Computed values

Calculations on electrons in Ca5SnTe6 (C2/m) with HSE06+SOC yield a Seebeck coefficient S at T = 600 K and doping concentration 1e+18 cm⁻³ of -573 μV/K, a Seebeck coefficient S at T = 600 K and doping concentration 1e+19 cm⁻³ of -376 μV/K, a Seebeck coefficient S at T = 600 K and doping concentration 1e+20 cm⁻³ of -188 μV/K and a Seebeck coefficient S at T = 600 K and doping concentration 1e+21 cm⁻³ of -49 μV/K. Calculations on electrons in the conduction band of Cu2CsCl3 (Cmcm, No. 63) with HSE06+SOC yield a Seebeck coefficient S at T = 600 K and doping concentration 1e+18 cm⁻³ of -464 μV/K, a Seebeck coefficient S at T = 600 K and doping concentration 1e+19 cm⁻³ of -270 μV/K and a Seebeck coefficient S at T = 600 K and doping concentration 1e+20 cm⁻³ of -104 μV/K. With r2SCAN+SOC, we obtain for p-type conduction in K2CdCr2O8·2H2O (P-1, No. 2) a Seebeck coefficient S at T = 600 K and doping concentration 1e+18 cm⁻³ of 727 μV/K, a Seebeck coefficient S at T = 600 K and doping concentration 1e+19 cm⁻³ of 528 μV/K, a Seebeck coefficient S at T = 600 K and doping concentration 1e+20 cm⁻³ of 331 μV/K and a Seebeck coefficient S at T = 600 K and doping concentration 1e+21 cm⁻³ of 144 μV/K. With r2SCAN+SOC, we obtain for holes in Hf7ZrO16 (P-1) a Seebeck coefficient S at T = 600 K and doping concentration 1e+18 cm⁻³ of 742 μV/K, a Seebeck coefficient S at T = 600 K and doping concentration 1e+19 cm⁻³ of 543 μV/K, a Seebeck coefficient S at T = 600 K and doping concentration 1e+20 cm⁻³ of 345 μV/K and a Seebeck coefficient S at T = 600 K and doping concentration 1e+21 cm⁻³ of 148 μV/K. With r2SCAN+SOC, we obtain for electrons in the conduction band of BaCl2·H2O (Pnma, No. 62) a Seebeck coefficient S at T = 600 K and doping concentration 1e+18 cm⁻³ of -519 μV/K, a Seebeck coefficient S at T = 600 K and doping concentration 1e+19 cm⁻³ of -326 μV/K, a Seebeck coefficient S at T = 600 K and doping concentration 1e+20 cm⁻³ of -162 μV/K and a Seebeck coefficient S at T = 600 K and doping concentration 1e+21 cm⁻³ of -60 μV/K. With r2SCAN+SOC, we obtain for holes in AgAuP3 (C2/m) (remark: The undoped crystal's own electrons and holes change the coefficient by 10 μV/K or more up to 10¹⁸ per cm³ at 300 K, up to 10¹⁹ at 600 K and up to 10²⁰ at 900 K, and the second set's often at heavier doping and lower temperature too. Those values, of which some even have their sign reversed, hang on the gap, and on giving electrons and holes the same relaxation time. r2SCAN usually makes a gap too narrow. HSE06 gives these bands a gap of 0.56 eV) a Seebeck coefficient S at T = 600 K and doping concentration 1e+18 cm⁻³ of -49 μV/K, a Seebeck coefficient S at T = 600 K and doping concentration 1e+19 cm⁻³ of 187 μV/K, a Seebeck coefficient S at T = 600 K and doping concentration 1e+20 cm⁻³ of 131 μV/K and a Seebeck coefficient S at T = 600 K and doping concentration 1e+21 cm⁻³ of 57 μV/K. With r2SCAN+SOC, we obtain for electrons in Sr2SnO4 (Cmce) a Seebeck coefficient S at T = 600 K and doping concentration 1e+18 cm⁻³ of -467 μV/K, a Seebeck coefficient S at T = 600 K and doping concentration 1e+19 cm⁻³ of -272 μV/K and a Seebeck coefficient S at T = 600 K and doping concentration 1e+20 cm⁻³ of -106 μV/K. Calculations on electrons in Ba3Zn6Si4TeO20 (C2/m) with r2SCAN+SOC yield a Seebeck coefficient S at T = 600 K and doping concentration 1e+18 cm⁻³ of -479 μV/K, a Seebeck coefficient S at T = 600 K and doping concentration 1e+19 cm⁻³ of -284 μV/K and a Seebeck coefficient S at T = 600 K and doping concentration 1e+20 cm⁻³ of -114 μV/K.